Simulation summary

LiIrIn2 (Fm-3m) by PET-OMAD-S (machine-learned potential) -> minimum optical phonon frequency ω_min at the Γ point (imaginary modes negative) 125.3 cm-1, average linear CTE at 300 K 13.83 10⁻⁶/K, Gruneisen gamma at 300 K 1.966, molar heat capacity at constant pressure and 300 K 95.72 J/(mol K), absolute entropy at 298.15 K 145.24 J/(mol K)
Sc4InN5 (Immm) by r²SCAN -> minimum optical phonon frequency ω_min at the Γ point (imaginary modes negative) 120.8 cm-1, average linear CTE at 300 K 8.034 10⁻⁶/K, Gruneisen gamma at 300 K 1.819, molar heat capacity at constant pressure and 300 K 195.7 J/(mol K), absolute entropy at 298.15 K 172.6 J/(mol K)
half-Heusler TaIrSn by LDA -> minimum optical phonon frequency ω_min at the Γ point (imaginary modes negative) 163.2 cm-1, ε∞ (isotropic average) 18.70, average linear CTE at 300 K 5.375 10⁻⁶/K, Gruneisen gamma at 300 K 1.645, molar heat capacity at constant pressure and 300 K 71.73 J/(mol K), absolute entropy at 298.15 K 102.66 J/(mol K)
rhombohedral CdInPSe (#160) by r²SCAN -> minimum optical phonon frequency ω_min at the Γ point (imaginary modes negative) 43.33 cm-1, average linear CTE at 300 K 5.179 10⁻⁶/K, Gruneisen gamma at 300 K 0.650, molar heat capacity at constant pressure and 300 K 93.68 J/(mol K), absolute entropy at 298.15 K 147.88 J/(mol K)
trigonal SrMg5P4 (#164) by r²SCAN -> minimum optical phonon frequency ω_min at the Γ point (imaginary modes negative) 87.15 cm-1, average linear CTE at 300 K 14.53 10⁻⁶/K, Gruneisen gamma at 300 K 1.551, molar heat capacity at constant pressure and 300 K 228.1 J/(mol K), absolute entropy at 298.15 K 268.8 J/(mol K)
orthorhombic PtPd3 (#65) by PBEsol -> minimum optical phonon frequency ω_min at the Γ point (imaginary modes negative) 105.5 cm-1, average linear CTE at 300 K 9.635 10⁻⁶/K, Gruneisen gamma at 300 K 2.307, molar heat capacity at constant pressure and 300 K 102.32 J/(mol K), absolute entropy at 298.15 K 147.16 J/(mol K)
tetragonal ZrAl2Si (#139) by PET-OMAD-S (machine-learned potential) -> minimum optical phonon frequency ω_min at the Γ point (imaginary modes negative) 124.7 cm-1, average linear CTE at 300 K 9.968 10⁻⁶/K, in-plane (⊥ c) coefficient of linear thermal expansion at 300 K 5.288 10⁻⁶/K, linear thermal expansivity along c at 300 K 19.33 10⁻⁶/K, Gruneisen gamma at 300 K 1.414, molar heat capacity at constant pressure and 300 K 90.76 J/(mol K)
orthorhombic ordered Si0.5Sn0.5 (#51) by r²SCAN -> minimum optical phonon frequency ω_min at the Γ point (imaginary modes negative) 67.59 cm-1, average linear CTE at 300 K 4.676 10⁻⁶/K, Gruneisen gamma at 300 K 0.642, molar heat capacity at constant pressure and 300 K 22.44 J/(mol K), absolute entropy at 298.15 K 30.71 J/(mol K)
PdAl2 (Fm-3m) by PBEsol -> minimum optical phonon frequency ω_min at the Γ point (imaginary modes negative) 242.6 cm-1, average linear CTE at 300 K 9.618 10⁻⁶/K, Gruneisen gamma at 300 K 1.538, molar heat capacity at constant pressure and 300 K 69.96 J/(mol K), absolute entropy at 298.15 K 85.98 J/(mol K)
orthorhombic yttrium oxyfluoride (YOF) (#62) by PET-OMAD-S (machine-learned potential) -> minimum optical phonon frequency ω_min at the Γ point (imaginary modes negative) 63.99 cm-1, average linear CTE at 300 K 9.007 10⁻⁶/K, Gruneisen gamma at 300 K 0.941, molar heat capacity at constant pressure and 300 K 62.82 J/(mol K), absolute entropy at 298.15 K 63.93 J/(mol K)
In2PBi (I-42d) by r²SCAN -> minimum optical phonon frequency ω_min at the Γ point (imaginary modes negative) 36.19 cm-1, average linear CTE at 300 K 5.027 10⁻⁶/K, Gruneisen gamma at 300 K 0.598, molar heat capacity at constant pressure and 300 K 94.72 J/(mol K), absolute entropy at 298.15 K 164.00 J/(mol K)
CaBe2N2 (I4/mcm) by PET-OMAD-S (machine-learned potential) -> minimum optical phonon frequency ω_min at the Γ point (imaginary modes negative) 149.4 cm-1, average linear CTE at 300 K 10.70 10⁻⁶/K, in-plane (⊥ c) coefficient of linear thermal expansion at 300 K 2.437 10⁻⁶/K, linear thermal expansivity along c at 300 K 27.21 10⁻⁶/K, Gruneisen gamma at 300 K 1.127, molar heat capacity at constant pressure and 300 K 78.30 J/(mol K)